Computed values

Calculations on AuCrSe4 (P2/m) with r2SCAN yield a largest atomic moment of 2.92 μB, a magnetisation of 0.00 T and a lead of parallel spins over the best other order of -25 meV per magnetic atom.
Calculations on tetragonal Sr$_{3}$Pb$_{2}$Mn$_{5}$O$_{15}$ (P4/mmm) with r2SCAN+U yield a largest atomic moment of 2.51 μB, a magnetisation of 0.00 T and a lead of parallel spins over the best other order of -35 meV per magnetic atom.
Calculations on orthorhombic LiFe$_{2}$F$_{6}$ (I2$_{1}$2$_{1}$2$_{1}$) with r2SCAN+U yield a largest atomic moment of 4.02 μB, a magnetisation of 0.00 T and a lead of parallel spins over the best other order of -47 meV per magnetic atom.
Calculations on orthorhombic CuTiSnS$_{4}$ (Imma) with r2SCAN (remark: the magnetic order is undecided) yield a largest atomic moment of 0.37 μB, a magnetisation of 0.00 T and a lead of parallel spins over the best other order of -2 meV per magnetic atom.
With r2SCAN+U, we obtain for monoclinic RbVTcO$_{5}$ (C2/c) a largest atomic moment of 1.29 μB, a magnetisation of 0.00 T and a lead of parallel spins over the best other order of -266 meV per magnetic atom.
With r2SCAN, we obtain for EuSeO3 (P21/m) (remark: the magnetic order is undecided) a largest atomic moment of 6.75 μB, a magnetisation of 1.10 T, a size of the spin polarisation at Fermi level of 91 % and a lead of parallel spins over the best other order of 1 meV per magnetic atom.
With r2SCAN, we obtain for CsCrCl3 (I4/mcm) a largest atomic moment of 3.52 μB, a magnetisation of 0.36 T, a size of the spin polarisation at Fermi level of 100 % and a lead of parallel spins over the best other order of 11.3 meV per magnetic atom. Measurements on CsCrCl3 (phase not stated) find an ordered moment of 3.2 μB (for Cr, neutron diffraction).
Calculations on monoclinic Cs$_{2}$Ni(PO$_{4}$)(OH) (P2$_{1}$/m) with r2SCAN yield a largest atomic moment of 1.65 μB, a magnetisation of 0.00 T and a lead of parallel spins over the best other order of -10 meV per magnetic atom.
Calculations on monoclinic AgBi$_{2}$FeS$_{5}$ (P2/m) with r2SCAN yield a largest atomic moment of 3.37 μB, a magnetisation of 0.00 T and a lead of parallel spins over the best other order of -429 meV per magnetic atom.
Calculations on CoInO3 (P63mc) with r2SCAN+U yield a largest atomic moment of 1.78 μB, a magnetisation of 0.00 T and a lead of parallel spins over the best other order of -11 meV per magnetic atom.
With r2SCAN, we obtain for orthorhombic RhRuO$_{4}$ (Cmmm) a largest atomic moment of 0.39 μB, a magnetisation of 0.00 T, a size of the spin polarisation at Fermi level of 0.0 % and a lead of parallel spins over the best other order of -20 meV per magnetic atom.
With r2SCAN, we obtain for tetragonal BaCu$_{2}$(BO$_{3}$)$_{2}$ (I4/mcm) a largest atomic moment of 0.64 μB, a magnetisation of 0.00 T and a lead of parallel spins over the best other order of -18 meV per magnetic atom.
Calculations on Sc2MnIr5B2 (P4/mbm) with PBE yield a largest atomic moment of 3.39 μB, a magnetisation of 0.00 T, a size of the spin polarisation at Fermi level of 0.0 % and a lead of parallel spins over the best other order of -33 meV per magnetic atom. Measurements on it find a saturation moment per atom of 0.12 μB (approximate).
With r2SCAN+U+rVV10, we obtain for tetragonal Cs$_{3}$FeCl$_{5}$ (I4/mcm) (remark: the magnetic order is undecided) a largest atomic moment of 3.48 μB, a magnetisation of 0.15 T and a lead of parallel spins over the best other order of 0.0 meV per magnetic atom.
Calculations on hexagonal Sm$_{3}$NiAl$_{3}$Ge$_{2}$ (P$\bar{6}$2m) with r2SCAN (remark: 4f moments left out) yield a largest atomic moment of 0.24 μB, a magnetisation of 0.00 T, a size of the spin polarisation at Fermi level of 0.0 % and a lead of parallel spins over the best other order of -4.5 meV per magnetic atom.
Calculations on tetragonal Mg$_{2}$MnCuSi$_{2}$ (P4/nmm) with r2SCAN yield a largest atomic moment of 3.21 μB, a magnetisation of 0.00 T, a size of the spin polarisation at Fermi level of 0.0 % and a lead of parallel spins over the best other order of -24 meV per magnetic atom.